Calculated properties

formula & space group & method & result \\
\hline
β-KFeSiO₄ & - & r2SCAN+U & cell volume V 215.0 Å³; number of formula units Z 2; volume per atom 15.36 Å³ \\
AlTe & Fm3̄m & DFT (PBEsol) & cell volume V 193.3 Å³; number of atoms in the cell 8 \\
TaSe₃ & P2₁/m & optB86b-vdW & unit cell volume (16 atoms) 348.8 Å³; volume per atom 21.80 Å³ \\
Mg₂VPd₉ & P4/mmm & DFT (r2SCAN) & unit cell volume (12 atoms) 179.3 Å³ \\